Simulation summary

We ran DFT-r2SCAN on YRu₂SiC (space group Cmcm, #63) and found that its net magnetic moment is 0.00 μB/formula unit.

When W₃Si₄ (space group I4/mmm, #139) is calculated with DFT-r2SCAN, the net magnetic moment is 0.00 μB/formula unit.

When NbCoB₂ (space group Pnma, #62) is calculated with DFT-PBE, the net magnetic moment is 0.00 μB/formula unit.

When GaAlAsP (space group Cc, #9) is calculated with DFT-r2SCAN, the net magnetic moment is 0.00 μB/formula unit.

When MgFeZn₈O₁₀ (space group P1, #1) is calculated with DFT-r2SCAN (remark: another spin order may be lower), the net magnetic moment is 4.14 μB/formula unit.

When Cr₃NiSb₄ (space group P3̄m1, #164) is calculated with DFT (LDA), the net magnetic moment is 9.08 μB/formula unit.

We ran DFT-HSE06 on Ra₂SnO₄ (space group I4/mmm, #139) and found that its net magnetic moment is 0.00 μB/formula unit.

When CdZnTeSe (space group R3m, #160) is calculated with HSE06+D3, the net magnetic moment is 0.00 μB/formula unit.